Computed values

## Rb2PbO3 (Cmc2_1)
HSE06 results
calculated smallest direct band-gap energy Eg,dir: 2.82 eV

## Fr2YCuBr6 (Fm-3m)
r²SCAN+rVV10 results
calculated smallest direct band-gap energy Eg,dir: 2.89 eV
calculated band-gap energy (incl. SOC): 2.61 eV
calculated lowest direct energy gap with spin–orbit effects: 2.86 eV

## Sr4CaF10 (I4/m)
HSE06 results
calculated smallest direct band-gap energy Eg,dir: 9.19 eV
calculated band-gap energy (incl. SOC): 9.06 eV

## Cs2NpBr8 (C2/m)
HSE06 results
calculated smallest direct band-gap energy Eg,dir: 2.74 eV

## Li2TlAsS4 (I-42m)
r²SCAN results
calculated smallest direct band-gap energy Eg,dir: 1.80 eV
calculated band-gap energy (incl. SOC): 1.64 eV

## Rb2AgVS4 (Fddd), at the r2SCAN+rVV10 geometry
PBE0 results
calculated smallest direct band-gap energy Eg,dir: 3.21 eV

## Sr2Bi2ZnTi3O12 (C2)
HSE06 results
calculated smallest direct band-gap energy Eg,dir: 4.21 eV

## K(H2SeO3)(HSeO3) (P2_1/c)
HSE06 results
calculated smallest direct band-gap energy Eg,dir: 6.00 eV
calculated band-gap energy (incl. SOC): 5.94 eV
measured: K(H2SeO3)(HSeO3) (Pbcn): optical gap = 4.9 eV (single crystal, 298 K, approximate value, optical absorption edge)

## PbBi6S10 (R-3m)
HSE06 results
calculated smallest direct band-gap energy Eg,dir: 1.22 eV
calculated band-gap energy (incl. SOC): 0.58 eV
calculated lowest direct energy gap with spin–orbit effects: 0.58 eV

## TiV2O7 (Cmmm)
r²SCAN+U results
calculated smallest direct band-gap energy Eg,dir: 2.45 eV

## Sc6ReO12 (R-3)
HSE06 results
calculated smallest direct band-gap energy Eg,dir: 1.77 eV
calculated band-gap energy (incl. SOC): 1.68 eV

## C10H15CuN3O4 (P-1)
HSE06 results
calculated smallest direct band-gap energy Eg,dir: 3.36 eV

## SrSn3S4 (R-3m)
HSE06 results
calculated smallest direct band-gap energy Eg,dir: 0.61 eV
calculated band-gap energy (incl. SOC): 0.56 eV

## Ba2PuO2(AsO4)2 (C2/m)
HSE06 results
calculated smallest direct band-gap energy Eg,dir: 3.48 eV

## Lu3SCl7 (P3m1)
HSE06 results
calculated smallest direct band-gap energy Eg,dir: 4.95 eV
calculated band-gap energy (incl. SOC): 4.92 eV

## Fr5AmO6 (C2/m)
HSE06 results
calculated smallest direct band-gap energy Eg,dir: 1.95 eV

## chalcopyrite-ordered InGaAs2
r²SCANh results
calculated smallest direct band-gap energy Eg,dir: 0.94 eV
ρ_calc: 5.50 g/cc
formation energy with respect to competing phases: 10 meV/atom
measured: Ga0.5In0.5As (alloy, F-43m): band gap = 0.72 eV (polycrystal, 300 K, direct, n = 5e16 to 2.5e18 cm-3, photoconductivity)

## Na2PuF6 (Immm)
r²SCAN+U results
calculated smallest direct band-gap energy Eg,dir: 2.59 eV
calculated band-gap energy (incl. SOC): 2.57 eV

## Cs3LaSm2S6 (C2/m)
HSE06 results
remark: 4f levels left out
calculated smallest direct band-gap energy Eg,dir: 3.33 eV

## KRhSeS (R3m)
HSE06 results
calculated smallest direct band-gap energy Eg,dir: 2.21 eV
calculated band-gap energy (incl. SOC): 1.98 eV

## erbium oxyselenide (Er2O2Se) (P-3m1)
GW (G₀W₀@r²SCAN) results
remark: 4f levels left out
calculated smallest direct band-gap energy Eg,dir: 3.86 eV
renormalisation factor Z at the valence-band maximum: 0.81
renormalisation factor Z at the conduction-band minimum: 0.84

## Ba2Zr3O8 (C2/m)
GW (G₀W₀@r²SCAN) results
calculated smallest direct band-gap energy Eg,dir: 6.38 eV
renormalisation factor Z at the valence-band maximum: 0.77
renormalisation factor Z at the conduction-band minimum: 0.81
calculated band-gap energy (incl. SOC): 6.17 eV
calculated lowest direct energy gap with spin–orbit effects: 6.38 eV

## potassium nickel(IV) periodate (KNiIO6) (P312)
HSE06 results
calculated smallest direct band-gap energy Eg,dir: 3.29 eV
calculated band-gap energy (incl. SOC): 3.25 eV
calculated lowest direct energy gap with spin–orbit effects: 3.26 eV

## VO2F (P1)
r²SCANh results
calculated smallest direct band-gap energy Eg,dir: 3.03 eV
ρ_calc: 3.78 g/cc
formation energy with respect to competing phases: 31 meV/atom

## NbFeSb (F-43m)
LAK results
calculated smallest direct band-gap energy Eg,dir: 1.45 eV

## BaSrBe4N4 (P4/mbm)
HSE06 results
calculated smallest direct band-gap energy Eg,dir: 2.61 eV
calculated band-gap energy (incl. SOC): 2.60 eV

## RbNaTl2I4 (P2/m)
HSE06 results
calculated smallest direct band-gap energy Eg,dir: 3.45 eV
calculated band-gap energy (incl. SOC): 3.10 eV
calculated lowest direct energy gap with spin–orbit effects: 3.10 eV

## Ba3P6O6N8 (P-3)
r²SCAN0 results
calculated smallest direct band-gap energy Eg,dir: 7.17 eV
ρ_calc: 4.49 g/cc
formation energy with respect to competing phases: -68 meV/atom

## Ca2Mg2As2O (I4/mmm)
HSE06 results
calculated smallest direct band-gap energy Eg,dir: 1.77 eV

## Ba8Hf3Zr5O24 (R-3m)
HSE06 results
calculated smallest direct band-gap energy Eg,dir: 4.85 eV
calculated band-gap energy (incl. SOC): 4.80 eV

## AgMn2PaO6 (R3)
HSE06 results
calculated smallest direct band-gap energy Eg,dir: 1.90 eV
calculated band-gap energy (incl. SOC): 1.57 eV

## SrAgAlF6 (P-31c)
HSE06 results
calculated smallest direct band-gap energy Eg,dir: 5.12 eV
calculated band-gap energy (incl. SOC): 5.03 eV